Computed values

CuC2NH2Br (P-1), electrons by r2SCAN with spin–orbit coupling (remark: The undoped crystal's own electrons and holes change the coefficient by 10 μV/K or more up to 10¹⁹ per cm³ at 900 K, and the second set's often at heavier doping and lower temperature too. Those values hang on the gap, and on giving electrons and holes the same relaxation time. r2SCAN usually makes a gap too narrow. HSE06 gives these bands a gap of 2.04 eV) -> Seebeck coefficient (1e+18 cm⁻³ doping, 600 K) -733 uV/K, Seebeck coefficient (1e+19 cm⁻³ doping, 600 K) -539 uV/K, Seebeck coefficient (1e+20 cm⁻³ doping, 600 K) -341 uV/K, Seebeck coefficient (1e+21 cm⁻³ doping, 600 K) -141 uV/K